DFT results

G0W0 with the Bethe-Salpeter equation (from r²SCAN) gives Ag2TeO3 (P21/c) (remark: estimated for the indirect exciton, with the direct one at 2.96 eV) a computed Eg^opt (G0W0+BSE) of 2.75 eV.